Mn2FeSi (I4/mmm) by PBEsol+SOC (remark: doubtful) => net magnetic moment 2.01 μB per formula unit
Mn4FePd3 (Pmmm) by PBEsol (remark: another spin order may be lower) => net magnetic moment 17.41 μB per formula unit